First-principles data

Task: estimate the r2SCAN+rVV10 result for C16H11AgF2N3O2P [P-1].
Answer: energy above the hull (EAH) 346 meV/atom, cohesion energy 5.15 eV/atom and D_calc 1.90 g/cm³

Task: estimate the dielectric-dependent PBE0 result for the Al2Ba2O5/4H-SiC interface (remark: a learned potential made the glass).
Answer: calculated E_g,ins 5.554 eV

Task: estimate the r2SCAN meta-GGA result for rhombohedral YNi2RhGa4 [No. 166].
Answer: NN Ni–Ga separation 2.45 Å, NN Rh–Ga separation 2.55 Å and NN Y–Ga separation 2.96 Å

Task: estimate the r2SCAN, from the optical spectrum result for hexagonal Pd2SbTe [No. 187] (wavelength: 633, thickness: 10).
Answer: intraband plasma energy ħω_p 5.53 eV

Q: What does r2SCAN meta-GGA give for orthorhombic Nd2Cu2Cd [No. 65]?
A: The elastic tensor component C11 is 82.5 GPa, the elastic tensor component C12 is 57.9 GPa, the elastic tensor component C13 is 59.4 GPa, the elastic tensor component C22 is 90.0 GPa, the elastic tensor component C23 is 42.7 GPa and the elastic tensor component C33 is 71.4 GPa.

Task: estimate the r2SCAN + spin-orbit coupling result for monoclinic Cu2Ga2SeS3 [No. 5] (remark: The undoped crystal's own electrons and holes change the coefficient by 10 μV/K or more up to 10¹⁸ per cm³ at 900 K, and the second set's often at heavier doping and lower temperature too. Those values hang on the gap, and on giving electrons and holes the same relaxation time. r2SCAN usually makes a gap too narrow. HSE06 gives these bands a gap of 1.93 eV).
Answer: n_i at 600 K 7e+14 cm⁻³ and n_i at 900 K 5.2e+16 cm⁻³

Q: What does r2SCAN meta-GGA give for the (112) surface plane of tetragonal Ti2Pt2GaBi [No. 122] (a half-occupied layer of Ti termination above Ti and Pt)?
A: The work function Φ is 3.43 eV.

Task: estimate the HSE06 + spin-orbit coupling result for electrons in the conduction band of trigonal LaSnSbO6 [No. 149].
Answer: thermopower at 900 K for a doping level of 1e+18 cm⁻³ -531 μV/K, thermopower at 900 K for a doping level of 1e+19 cm⁻³ -334 μV/K and thermopower at 900 K for a doping level of 1e+20 cm⁻³ -153 μV/K